Calculated properties

compound; space group; method; remark; result
orthorhombic RbCuTiTe3; C222_1, orthorhombic; r2SCAN meta-GGA; -; "unit cell volume 818.2 Å³; number of atoms in the cell 24"
tetragonal CuCrTaO6; P4_2nm, tetragonal; r2SCAN+U; -; "unit cell volume 185.6 Å³; number of formula units Z 2"
monazite-type SrSeO4; -; DFT (PBEsol); -; "unit cell volume 348.2 Å³; number of atoms in the cell 24"
monoclinic IrCu2Al6; P2/m, monoclinic; PET-OMAD-S (machine-learned potential); -; cell volume V (9 atoms) 145.9 Å³
tetradymite-type Sb2SeTe2; -; PET-OMAD-S+D3(BJ) (machine-learned potential); -; unit-cell volume (hexagonal axes, Z = 3) 420.0 Å³
SrGa2; P6/mmm; PET-OMat-S (machine-learned potential); -; "cell volume V 79.09 Å³; number of formula units Z 1"
hexagonal Mn2BN; P6_3/mmc, hexagonal; r2SCAN meta-GGA; -; "volume of the conventional unit cell 74.08 Å³; number of atoms in the cell 8"
Y-type hexaferrite BaZnFe6O11; -; r2SCAN+U; -; "conventional cell volume (hexagonal axes, Z = 6) 1310 Å³; volume per atom 11.49 Å³"
CsCl-type TmCd; Pm-3m; r2SCAN+D4; -; "unit cell volume (Z = 1) 48.90 Å³; volume per atom 24.45 Å³"
tetragonal Sc4Bi2O; I4/mmm, tetragonal; r2SCAN meta-GGA; -; "unit cell volume (14 atoms) 295.3 Å³; volume per atom 21.09 Å³"
tetragonal Au2AgAl; P4/mmm, tetragonal; r2SCAN+D3(BJ); -; unit cell volume (Z = 1) 65.41 Å³
cubic MnZn3; Pm-3m, cubic; DFT (PBEsol); not the ground state; volume of the unit cell (4 atoms) 51.86 Å³
trigonal SiC; P3m1, trigonal; DFT-LDA; -; "conventional cell volume (Z = 3) 63.04 Å³; volume per atom 10.51 Å³"
LiBe(SO4)F; C2; HSE06 hybrid DFT; -; "cell volume V 367.7 Å³; number of formula units Z 4; volume per atom 11.49 Å³"
rhombohedral NaCaCdInBr6; R3, rhombohedral; optPBE-vdW; -; "cell volume V (hexagonal axes, 30 atoms) 985.3 Å³; volume per atom 32.84 Å³"
rhombohedral BaSr3Te2Se2; R-3m, rhombohedral; r2SCAN meta-GGA; -; "unit cell volume (hexagonal axes) 1720 Å³; number of atoms in the cell 48"